Calculated properties

Within HSE06, K3Ta2BiO9 (P-3m1) (+2.25% biaxial strain parallel to (0001)) is found to have a strain normal to the (0001) plane of -1.612 %.

Within r2SCAN, ZnNbF6 (P312) (+2.4% biaxial strain parallel to (0001)) is found to have a strain normal to the (0001) plane of -1.849 %.